At the r2SCAN level, Na2CdGe2S6 (space group Cc, no. 9) shows a refractive indices for light polarised (at θ = 79° from z and φ = 180° from x) of 2.025, a refractive indices for light polarised (along b) of 2.108 and a refractive indices for light polarised (at θ = 11° from z and φ = 0° from x) of 2.146. According to r2SCAN and r2SCAN+rVV10, K6InTe4Cl (space group P6_3mc, no. 186) has a refractive indices for light polarised (across c) of 1.977 and a refractive indices for light polarised (along c) of 1.999. At the r2SCAN level, indium sulphide (space group Imm2, no. 44) shows a refractive indices for light polarised (along a) of 2.375, a refractive indices for light polarised (along b) of 2.392 and a refractive indices for light polarised (along c) of 2.339. As measured, In2S3 (γ, P-3m1) has a refractive index of 2.84 (300 K, Sb-doped) and a refractive index of 3.06 (300 K, As-doped). According to r2SCAN, Ag2BeSnS4 (space group I-42m, no. 121) has a refractive indices for light polarised (across c) of 2.562 and a refractive indices for light polarised (along c) of 2.617.